Calculated properties

With DFT (r2SCAN), we obtain for Ta₂ON₂ (Cmcm) a unit cell volume (40 atoms) of 468.8 Å³. With DFT (r2SCAN), we obtain for Ba₂As₂Se₅ (P2₁) a volume of the conventional unit cell (36 atoms) of 1084 Å³ and a volume per atom of 30.10 Å³. With r2SCAN+rVV10, we obtain for CsErSiS4 (P212121) a unit-cell volume (28 atoms) of 729.1 Å³. With DFT-PBE, we obtain for ZrTi2TaSi8 (C222) a unit cell volume of 358.6 Å³, a number of atoms in the cell of 24 and a volume per atom of 14.94 Å³.